HgCd$_3$Te$_4$ [P$\bar{4}$m2, no. 115], at 300 K by r2SCAN+rVV10 => median mean free path of heat-carrying phonons 15 nm, median group speed of heat-conducting phonon modes 1.5 km s⁻¹, median relaxation time of heat-carrying phonons 9.2 ps